| Formula | Symmetry | Functional | Net magnetic moment [μB/formula unit] |
|---|---|---|---|
| Na2TiF6 | P-3m1 | r²SCAN | 0.00 |